Computed values

formula  space group  functional  B0 [GPa]
RbBa4Sb3O  I4/mcm  r²SCAN+rVV10  28